Calculated properties

With MACE-MPA-0 (machine-learned potential), we obtain for Ge3SnSeTe3 [R3m] a volume of the conventional unit cell (hexagonal axes) of 686.8 Å³ and a number of formula units Z of 3.
Calculations on Y3CoRh [P21/m] with r2SCAN yield a unit cell volume (10 atoms) of 232.1 Å³ and a volume per atom of 23.21 Å³.